* SrLaAgS3 (Pnma): DFT-HSE06 theoretical least direct gap 2.70 eV, theoretical band gap with spin-orbit coupling 2.69 eV
* orthorhombic intermetallic La3PdCu3 (Imm2, #44): DFT-r2SCAN shear modulus 14 GPa, Young's modulus 37 GPa
* triclinic intermetallic Co2PtCu4 (P1, #1): EAM (force field) bulk modulus 161 GPa
* tetragonal Li2VO(SO4)2 (I4cm, #108): r²SCAN+U net moment 0.0 μB per atom
* monoclinic intermetallic CsRb3Cd2Pb2 (Pm, #6): DFT-r2SCAN hole mass (harmonic mean over directions) 1.242 m_e, energy of mixing from Cs2CdPb and Rb2CdPb in the Cmcm structure 2.871 meV/atom
* cubic CuBaF3 (copper barium fluoride) (Pm-3m, #221): PET-MAD-S 1.6 (machine-learned potential) volume 15 Å³ per atom
* rhombohedral intermetallic Y4MgRuZn2 (R-3m, #166), Ru-99 Mossbauer data: DFT-r2SCAN isomer shift against Ru metal (Ru) 0.16 mm/s, quadrupole coupling (Ru) 0.41 mm/s, field gradient Vzz (Ru) 5.24 ×10²¹ V/m², field gradient's asymmetry (Ru) 0.00
* orthorhombic intermetallic TiTa3Co2 (Fmm2, #42): DFT-r2SCAN states at the Fermi level 0.82 per eV per atom
* trigonal C7H3N2NaO6 (P3121, #152): r²SCAN+rVV10 nearest neighbours (C–H) 1.08 Å, nearest neighbours (O–N) 1.22 Å, nearest neighbours (C–O) 1.26 Å, nearest neighbours (C–C) 1.38 Å, nearest neighbours (Na–O) 2.29 Å
* Sc2SiSb (Cmcm): DFT-r2SCAN nearest neighbours (Si–Si) 2.54 Å, nearest neighbours (Sc–Sb) 2.82 Å
* Sr3Si0.375Ge0.625O (Pnma, #62), random solid solution: DFT-HSE06 theoretical band gap 0.7 eV
* Ca3ZrSi2O9 (P21/c), La on Ca's site, site 4e at 0.12 0.17 0.09: r²SCAN with HSE06 band edges emission width at 300 K (hole capture at charge 0) 0.72 eV
* hexagonal Ni3Si (nickel silicide) (P63/mmc, #194): DFT-r2SCAN mean Bader basin volume (Ni) 10.3 Å³, mean Bader basin volume (Si) 10.7 Å³
* hexagonal InGaTe2 (indium gallium telluride) (P-6m2, #187): DFT-HSE06 theoretical least direct gap 0.92 eV, theoretical band gap with spin-orbit coupling 0.81 eV
* monoclinic Tl2Ge2S5 (C2/c, #15): r²SCAN+rVV10 elastic constant (C46) 1.7 GPa
* Mn3Ti3Te2O16 (Cm): r²SCAN+U energy above hull 110 meV/atom, density 4.69 g/cm³, formation energy with spin-orbit coupling -2.133 eV/atom